First-principles data

| compound | symmetry | method | result |
|---|---|---|---|
| D019 V3Sn | P63/mmc, hexagonal | DFT (PBE) | unit-cell volume (8 atoms) 125.1 Å³ |
| tetragonal RePt2 | I41/amd, tetragonal | DFT (PBEsol) | unit-cell volume 356.2 Å³; number of atoms in the cell 24 |
| orthorhombic Ca2La2Ir8As5P3 | Imm2, orthorhombic | r2SCAN meta-GGA | unit-cell volume (40 atoms) 748.4 Å³ |
| rhombohedral Mn3Fe5 | R32, rhombohedral | HSE06 hybrid DFT | unit-cell volume (hexagonal axes) 349.7 Å³; number of atoms in the cell 24 |
| cubic LaCrCl6 | Fm-3m, cubic | r2SCAN meta-GGA | unit-cell volume 1073 Å³; number of formula units Z 4 |
| orthorhombic LiFeF4 | Cmmm, orthorhombic | r²SCAN+rVV10 | unit-cell volume 127.0 Å³; number of atoms in the cell 12 |
| monoclinic TiSi3O8 | C2/m, monoclinic | DFT (PBE) | unit-cell volume 208.3 Å³; number of formula units Z 2 |
| trigonal MgZn2Te3 | P-3m1, trigonal | MACE-MPA-0 (machine-learned potential) | unit-cell volume 297.8 Å³; number of atoms in the cell 12 |
| monoclinic RbBSe3 | P21/c, monoclinic | r²SCAN+rVV10 | unit-cell volume 528.6 Å³; number of atoms in the cell 20 |
| monoclinic C2H6O2N4 | P21/c, monoclinic | r²SCAN+rVV10 | unit-cell volume (28 atoms) 218.4 Å³; volume per atom 7.800 Å³ |
| CuSbS3 | P21/c | r²SCAN+rVV10 | unit-cell volume 460.8 Å³; number of atoms in the cell 20 |
| Sr4MoFe3O12 | P4/mmm | PET-OMat-S (machine-learned potential) | unit-cell volume (Z = 1) 248.9 Å³ |
| tetragonal KCd2Sb2 | I4/mmm, tetragonal | r²SCAN+rVV10 | unit-cell volume (Z = 2) 299.0 Å³ |
| ThAu2 | P6/mmm | DFT (PBEsol) | unit-cell volume (3 atoms) 65.77 Å³; volume per atom 21.92 Å³ |
| fcc Sb | Fm-3m | vdW-DF3-opt1 | unit-cell volume (4 atoms) 107.7 Å³ |
| InVO4 | Cmcm | r²SCAN+rVV10 | unit-cell volume (Z = 4) 320.1 Å³ |